Computed values

[r²SCAN+rVV10] Cs2Rb3TlBr6 (C2/m): density-of-states mass of conduction electrons = 0.95 m_0, effective density of states at the conduction band edge at room temperature = 2.3e+19 cm^-3, CB1–CB2 separation = 0.46 eV, hole mass = 6.6 m_0, effective hole mass for density of states calculations = 8.6 m_0, Nv at room temperature = 6.3e+20 cm^-3
[r²SCAN+rVV10] RbHgRuBr₆ (P312, trigonal): density-of-states mass of conduction electrons = 3.7 m_0, effective density of states at the conduction band edge at room temperature = 1.8e+20 cm^-3, energy separation to the next conduction band of the same spin = 1.35 eV, hole mass = 7.6 m_0, effective hole mass for density of states calculations = 8.2 m_0, Nv at room temperature = 5.8e+20 cm^-3
[DFT-r2SCAN] AgSeF₅ (Cc, monoclinic): density-of-states mass of conduction electrons = 2.3 m_0, effective density of states at the conduction band edge at room temperature = 8.7e+19 cm^-3, CB1–CB2 separation = 0.30 eV, hole mass = 11 m_0, effective hole mass for density of states calculations = 17 m_0, Nv at room temperature = 1.8e+21 cm^-3
[r²SCAN+rVV10] AgCmSe2 (P-421m): density-of-states mass of conduction electrons = 0.31 m_0, effective density of states at the conduction band edge at room temperature = 4.3e+18 cm^-3, energy separation to the next conduction band of the same spin = 0.38 eV, hole mass = 0.67 m_0, effective hole mass for density of states calculations = 0.65 m_0, Nv at room temperature = 1.3e+19 cm^-3
[r²SCAN+rVV10] Rb₂Y₂PuS₆ (C2/m, monoclinic): density-of-states mass of conduction electrons = 16 m_0, effective density of states at the conduction band edge at room temperature = 1.6e+21 cm^-3, energy separation to the next conduction band of the same spin = 0.19 eV, hole mass = 2.4 m_0, effective hole mass for density of states calculations = 3.3 m_0, Nv at room temperature = 1.5e+20 cm^-3
[r²SCAN+rVV10] Na2GeAs2 (Ibam): density-of-states mass of conduction electrons = 0.75 m_0, effective density of states at the conduction band edge at room temperature = 1.6e+19 cm^-3, CB1–CB2 separation = 1.44 eV, hole mass = 1.5 m_0, effective hole mass for density of states calculations = 2.4 m_0, Nv at room temperature = 9.4e+19 cm^-3
[r²SCAN+rVV10] Tl₃OBr (P6₃/mmc, hexagonal): density-of-states mass of conduction electrons = 0.85 m_0, effective density of states at the conduction band edge at room temperature = 2e+19 cm^-3, CB1–CB2 separation = 0.31 eV, hole mass = 0.43 m_0, effective hole mass for density of states calculations = 1.1 m_0, Nv at room temperature = 2.8e+19 cm^-3
[DFT-r2SCAN] Na3Sc2(BO3)3 (R-3c): density-of-states mass of conduction electrons = 0.62 m_0, effective density of states at the conduction band edge at room temperature = 1.2e+19 cm^-3, CB1–CB2 separation = 0.80 eV, hole mass = 2.3 m_0, effective hole mass for density of states calculations = 2.3 m_0, Nv at room temperature = 8.8e+19 cm^-3
[r²SCAN+rVV10] Hg₂SnSe₄ (I4̄, tetragonal): density-of-states mass of conduction electrons = 0.080 m_0, effective density of states at the conduction band edge at room temperature = 5.7e+17 cm^-3, CB1–CB2 separation = 1.83 eV, hole mass = 0.61 m_0, effective hole mass for density of states calculations = 1.3 m_0, Nv at room temperature = 3.9e+19 cm^-3
[r²SCAN+rVV10] CeSeBr (P2₁/c, monoclinic): density-of-states mass of conduction electrons = 17 m_0, effective density of states at the conduction band edge at room temperature = 1.8e+21 cm^-3, energy separation to the next conduction band of the same spin = 0.00 eV, separation between the spin-up and spin-down conduction band minima = 0.68 eV, effective hole mass for density of states calculations = 26 m_0, Nv at room temperature = 3.2e+21 cm^-3
[DFT-r2SCAN] tetragonal magnesium fluoride: density-of-states mass of conduction electrons = 0.54 m_0, effective density of states at the conduction band edge at room temperature = 9.9e+18 cm^-3, CB1–CB2 separation = 5.00 eV, hole mass = 3.3 m_0, effective hole mass for density of states calculations = 3.1 m_0, Nv at room temperature = 1.4e+20 cm^-3
[r²SCAN+rVV10] technetium tribromide (Pmmn, orthorhombic): density-of-states mass of conduction electrons = 4.4 m_0, effective density of states at the conduction band edge at room temperature = 2.3e+20 cm^-3, energy separation to the next conduction band of the same spin = 0.00 eV, hole mass = 22 m_0, effective hole mass for density of states calculations = 14 m_0, Nv at room temperature = 1.4e+21 cm^-3
[DFT-r2SCAN] CsCuH₂ (R3̄m, rhombohedral): density-of-states mass of conduction electrons = 0.91 m_0, effective density of states at the conduction band edge at room temperature = 2.2e+19 cm^-3, CB1–CB2 separation = 0.66 eV, hole mass = 5.1 m_0, effective hole mass for density of states calculations = 8.6 m_0, Nv at room temperature = 6.4e+20 cm^-3
[r²SCAN+rVV10] LaPSe (Pnma): density-of-states mass of conduction electrons = 0.45 m_0, effective density of states at the conduction band edge at room temperature = 7.6e+18 cm^-3, CB1–CB2 separation = 0.00 eV, hole mass = 2.9 m_0, effective hole mass for density of states calculations = 5.0 m_0, Nv at room temperature = 2.8e+20 cm^-3
[DFT-r2SCAN] silver ditungstate (C2/m, monoclinic): density-of-states mass of conduction electrons = 6.9 m_0, effective density of states at the conduction band edge at room temperature = 4.5e+20 cm^-3, CB1–CB2 separation = 0.33 eV, hole mass = 1.3 m_0, effective hole mass for density of states calculations = 1.6 m_0, Nv at room temperature = 5.2e+19 cm^-3
[DFT-r2SCAN] lead sesquioxide (R3̄c, rhombohedral): density-of-states mass of conduction electrons = 4.0 m_0, effective density of states at the conduction band edge at room temperature = 2e+20 cm^-3, CB1–CB2 separation = 3.29 eV, hole mass = 1.6 m_0, effective hole mass for density of states calculations = 5.9 m_0, Nv at room temperature = 3.6e+20 cm^-3
[r²SCAN+rVV10] La₃AlTe₆ (Cmc2₁, orthorhombic): density-of-states mass of conduction electrons = 0.98 m_0, effective density of states at the conduction band edge at room temperature = 2.4e+19 cm^-3, CB1–CB2 separation = 0.46 eV, hole mass = 0.76 m_0, effective hole mass for density of states calculations = 1.1 m_0, Nv at room temperature = 2.9e+19 cm^-3
[DFT-r2SCAN] NaGe₂N₃ (Cmc2₁, orthorhombic): density-of-states mass of conduction electrons = 0.28 m_0, effective density of states at the conduction band edge at room temperature = 3.8e+18 cm^-3, CB1–CB2 separation = 1.82 eV, hole mass = 2.3 m_0, effective hole mass for density of states calculations = 8.1 m_0, Nv at room temperature = 5.8e+20 cm^-3
[r²SCAN+U] Co₂In₂O₇ (I4₁/amd, tetragonal): density-of-states mass of conduction electrons = 0.92 m_0, effective density of states at the conduction band edge at room temperature = 2.2e+19 cm^-3, energy separation to the next conduction band of the same spin = 0.50 eV, hole mass = 3.5 m_0, effective hole mass for density of states calculations = 4.1 m_0, Nv at room temperature = 2.1e+20 cm^-3
[DFT-r2SCAN] MgZrO3 (R-3): density-of-states mass of conduction electrons = 14 m_0, effective density of states at the conduction band edge at room temperature = 1.3e+21 cm^-3, CB1–CB2 separation = 0.20 eV, hole mass = 3.8 m_0, effective hole mass for density of states calculations = 17 m_0, Nv at room temperature = 1.7e+21 cm^-3
[r²SCAN+rVV10] C₄H₁₄O₆P₂Sn (P2₁/c, monoclinic): density-of-states mass of conduction electrons = 2.8 m_0, effective density of states at the conduction band edge at room temperature = 1.2e+20 cm^-3, CB1–CB2 separation = 0.00 eV, hole mass = 6.7 m_0, effective hole mass for density of states calculations = 9.2 m_0, Nv at room temperature = 7.1e+20 cm^-3
[DFT-r2SCAN] SrBiF₅ (Pbcm, orthorhombic): density-of-states mass of conduction electrons = 0.89 m_0, effective density of states at the conduction band edge at room temperature = 2.1e+19 cm^-3, CB1–CB2 separation = 0.10 eV, hole mass = 7.2 m_0, effective hole mass for density of states calculations = 14 m_0, Nv at room temperature = 1.3e+21 cm^-3
[r²SCAN+rVV10] Sr₂SbCl (I4₁/amd, tetragonal): density-of-states mass of conduction electrons = 0.84 m_0, effective density of states at the conduction band edge at room temperature = 1.9e+19 cm^-3, CB1–CB2 separation = 0.00 eV, hole mass = 0.41 m_0, effective hole mass for density of states calculations = 0.63 m_0, Nv at room temperature = 1.3e+19 cm^-3
[r²SCAN+rVV10] C₁₄H₁₁NO₃S (P1̄, triclinic): density-of-states mass of conduction electrons = 8.8 m_0, effective density of states at the conduction band edge at room temperature = 6.5e+20 cm^-3, CB1–CB2 separation = 0.01 eV, hole mass = 14 m_0, effective hole mass for density of states calculations = 11 m_0, Nv at room temperature = 8.7e+20 cm^-3
[DFT-r2SCAN] strontium sulfate (P6₄22, hexagonal): density-of-states mass of conduction electrons = 0.62 m_0, effective density of states at the conduction band edge at room temperature = 1.2e+19 cm^-3, CB1–CB2 separation = 1.90 eV, hole mass = 6.7 m_0, effective hole mass for density of states calculations = 5.5 m_0, Nv at room temperature = 3.2e+20 cm^-3
[DFT-r2SCAN] rubidium strontium phosphate (P2₁/m, monoclinic): density-of-states mass of conduction electrons = 0.49 m_0, effective density of states at the conduction band edge at room temperature = 8.6e+18 cm^-3, CB1–CB2 separation = 1.51 eV, hole mass = 15 m_0, effective hole mass for density of states calculations = 19 m_0, Nv at room temperature = 2e+21 cm^-3
[r²SCAN+U] KVPO₄·H₂O (Pmn2₁, orthorhombic): density-of-states mass of conduction electrons = 0.49 m_0, effective density of states at the conduction band edge at room temperature = 8.6e+18 cm^-3, energy separation to the next conduction band of the same spin = 1.09 eV, hole mass = 15 m_0, effective hole mass for density of states calculations = 12 m_0, Nv at room temperature = 9.9e+20 cm^-3
[r²SCAN+rVV10] K₂UNp₂Se₆ (C2/m, monoclinic): density-of-states mass of conduction electrons = 3.6 m_0, effective density of states at the conduction band edge at room temperature = 1.7e+20 cm^-3, energy separation to the next conduction band of the same spin = 0.42 eV, hole mass = 6.1 m_0, effective hole mass for density of states calculations = 11 m_0, Nv at room temperature = 9e+20 cm^-3
[DFT-r2SCAN] BeAlH5 (P21): density-of-states mass of conduction electrons = 2.2 m_0, effective density of states at the conduction band edge at room temperature = 8.1e+19 cm^-3, CB1–CB2 separation = 1.46 eV, hole mass = 1.5 m_0, effective hole mass for density of states calculations = 2.2 m_0, Nv at room temperature = 8.2e+19 cm^-3
[r²SCAN+rVV10] C₁₃H₁₀BrN₃O₃ (P1̄, triclinic): density-of-states mass of conduction electrons = 6.4 m_0, effective density of states at the conduction band edge at room temperature = 4.1e+20 cm^-3, CB1–CB2 separation = 0.08 eV, hole mass = 2.0 m_0, effective hole mass for density of states calculations = 2.6 m_0, Nv at room temperature = 1.1e+20 cm^-3
[DFT-r2SCAN] NaIn₂AlF₆ (Fm3̄m, cubic): density-of-states mass of conduction electrons = 1.1 m_0, effective density of states at the conduction band edge at room temperature = 3e+19 cm^-3, CB1–CB2 separation = 1.10 eV, hole mass = 2.4 m_0, effective hole mass for density of states calculations = 6.2 m_0, Nv at room temperature = 3.9e+20 cm^-3
[r²SCAN+rVV10] Cs₂Ag₂ZrSe₄ (C222, orthorhombic): density-of-states mass of conduction electrons = 0.62 m_0, effective density of states at the conduction band edge at room temperature = 1.2e+19 cm^-3, CB1–CB2 separation = 0.60 eV, hole mass = 0.94 m_0, effective hole mass for density of states calculations = 2.5 m_0, Nv at room temperature = 1e+20 cm^-3